[r2SCAN] rock-salt LaTe (Fm-3m): superconducting pairing gap = 0.080 meV, London penetration depth λ_L = 49 nm, SC coherence length (ξ) = 1200 nm, Sommerfeld constant γ including the electron-phonon factor (1 + λ) = 5.2 mJ/(K² mol of formula units), N(E_F) for both spins = 0.74 per eV per atom, plasma frequency ω_p = 4.9 eV [expt.: Sommerfeld coefficient 5.24 mJ/(mol K²) (NaCl type, separated from specific heat at medium temperatures)]
[r2SCAN] Hf3InP (Cmcm, orthorhombic): E_hull = 90 meV atom⁻¹, E_coh per atom = 5.65 eV atom⁻¹, DOS at E_F = 0.62 per eV per atom, unrenormalized Sommerfeld coefficient γ_0 = 7.35 mJ/(mol K²), crystal density = 10.92 g/cm³, E_form (SOC) = -0.681 eV atom⁻¹
[r2SCAN+rVV10] SbSe3Te2Y6 (C2/m, monoclinic): E_hull = 27 meV atom⁻¹, E_coh per atom = 5.28 eV atom⁻¹, DOS at E_F = 0.39 per eV per atom, unrenormalized Sommerfeld coefficient γ_0 = 11.0 mJ/(mol K²), crystal density = 6.03 g/cm³, E_form (SOC) = -1.781 eV atom⁻¹
[PBEsol] AgPt (P-6m2, hexagonal): frequency of the lowest Γ-point optical mode (negative values denote imaginary frequencies) = 64.25 1/cm, α_V/3 (300 K) = 10.88 ppm/°C, CTE perpendicular to c at 300 K = 9.376 ppm/°C, linear thermal expansion coefficient parallel to the c axis at 300 K = 13.89 ppm/°C, Grüneisen parameter at 300 K = 2.477, C_p at 300 K = 50.06 J/(mol K)
[PBEsol+DMFT] Ti2Nb2Ge3 (R-3m): Sommerfeld coefficient γ = 5.936 mJ/(mol K²)
[r2SCAN] Tl2Cu2MnS4 (C2/m): E_hull = 27 meV atom⁻¹, E_coh per atom = 3.51 eV atom⁻¹, DOS at E_F = 0.33 per eV per atom, unrenormalized Sommerfeld coefficient γ_0 = 7.02 mJ/(mol K²), crystal density = 6.46 g/cm³, E_form (SOC) = -0.480 eV atom⁻¹
[r2SCAN+rVV10] non-crystalline TiO2-Nb2O5-SiO2-Al2O3 (21.9 mol% SiO2, 18.7 mol% Nb2O5 and 10.3 mol% Al2O3, balance TiO2) (remark: a learned potential made the glass): vibrational entropy S_vib at 300 K = 2.03 k_B per atom, vibrational zero-point energy = 81.2 meV atom⁻¹
[r2SCAN] LaGa2 (P6/mmm): C_V,m at 50 K = 32.7 J/(mol K), C_V,m at 100 K = 56.1 J/(mol K), C_V,m at 200 K = 69.0 J/(mol K), C_V,m at 298 K = 72.0 J/(mol K), C_V,m at 600 K = 74.1 J/(mol K), C_V,m at 1000 K = 74.7 J/(mol K)
[PBEsol+DMFT] CCo2Sc (P6222, hexagonal), pressurized to 10 GPa: Sommerfeld coefficient γ = 8.936 mJ/(mol K²)
[r2SCAN+U] B2CoO6Sr2 (C2/m, monoclinic): S_vib(50 K) = 12 J/(mol K), S_vib(100 K) = 53 J/(mol K), S_vib(200 K) = 138 J/(mol K), S_vib(298 K) = 206 J/(mol K), S_vib(600 K) = 356 J/(mol K), S_vib(1000 K) = 485 J/(mol K)
[r2SCAN] Al2Ge4Sr3 (C2/m, monoclinic): E_hull = 76 meV atom⁻¹, E_coh per atom = 3.64 eV atom⁻¹, DOS at E_F = 0.39 per eV per atom, unrenormalized Sommerfeld coefficient γ_0 = 8.19 mJ/(mol K²), crystal density = 4.42 g/cm³
[r2SCAN] epsilon-tricopper antimonide (Cu3Sb) (Pmmn, orthorhombic): E_hull = 101 meV atom⁻¹, E_coh per atom = 3.46 eV atom⁻¹, DOS at E_F = 0.26 per eV per atom, unrenormalized Sommerfeld coefficient γ_0 = 2.44 mJ/(mol K²), crystal density = 8.88 g/cm³, E_form (SOC) = 0.104 eV atom⁻¹ [expt.: Cu3Sb (phase not stated): formation enthalpy -2.5 kcal/mol (298 K)]